Computed values

Na2CaPuO4 (P2/m); r²SCAN+U; volume of the unit cell: 112.2 Å³; number of formula units Z: 1
Lu2Sn2O7 (C2/m); HISS; volume of the unit cell: 337.3 Å³; number of atoms in the cell: 22